Simulation summary

At the r2SCAN+SOC level, free holes in orthorhombic RuB2 (remark: The undoped crystal's own electrons and holes change the coefficient by 10 μV/K or more up to 10²¹ per cm³ at 300 K, up to 10²¹ at 600 K and up to 10²¹ at 900 K, and the second set's often at heavier doping and lower temperature too. Those values, of which some even have their sign reversed, hang on the overlap, and on giving electrons and holes the same relaxation time. r2SCAN can close a real gap. HSE06 gives these bands no gap) shows a maximum power factor divided by relaxation time at room temperature of 0.024 ×10¹⁰ W/(m K² s) and a maximum power factor divided by relaxation time at 600 K of 0.018 ×10¹⁰ W/(m K² s). According to r2SCAN, Ti2Pd2Sn (#166) has an average interband dielectric loss factor ε″ over the 800–2500 nm band of 29. According to r2SCAN, MgHf3Pd4 (P4/mmm) has an imaginary part of the interband dielectric function at 0.5 eV of 87, an imaginary part of the interband dielectric function at 0.75 eV of 33, an imaginary part of the interband dielectric function at 1 eV of 20, an imaginary part of the interband dielectric function at 1.25 eV of 11, an imaginary part of the interband dielectric function at 1.5 eV of 9.3 and an imaginary part of the interband dielectric function at 2 eV of 6.3. According to r2SCAN, La2CoAu (#38) has a plasma energy ħω_p of 3.97 eV, a root-mean-square Fermi velocity of 4.93 ×10⁵ m/s, a product of resistivity and mean free path of 16.2 ×10⁻¹⁶ Ω m², a lowest free-carrier plasma energy of 3.70 eV, a maximum plasma energy ħω_p of 4.22 eV and a best-axis ρλ of 14.4 ×10⁻¹⁶ Ω m².